Computed values

r²SCAN+rVV10 run on Cs5S3 in #87 finished: conduction-band effective mass = 1.10 m_e